First-principles data

Formula  Symmetry  Functional  Unit-cell volume (Z = 2) [Å³]
B<sub>3</sub>Os<sub>2</sub>  P6<sub>3</sub>/mmc  DFT (r2SCAN)  95.59